Computed values

We ran r2SCAN on a fluorine atom occupying a boron lattice site in trigonal B$_{2}$La$_{3}$Rh$_{9}$Sb in P-3m1 (site fraction 1/4) and found that its ⟨d⟩ from the doped site to its 6 NNs is 2.584 angstrom and its per-atom volume change ΔV/V$_{0}$ is 0.441 %.